Tl<sub>3</sub>AgMo<sub>2</sub>O<sub>8</sub> [#164] / DFT-r2SCAN / r2SCAN gap without the coupling: 3.45 eV
Rb2SrZn2S4 [C2/m] / DFT-r2SCAN / r2SCAN gap without the coupling: 2.71 eV